Calculated properties

Formula, Symmetry, Theory, net magnetization μ₀M with unconstrained spin directions [T], net magnetic moment per magnetic atom with unconstrained spin directions [μ_B]
LiMn2FeO4, I-42m, r2SCAN+U, 0.32, 0.89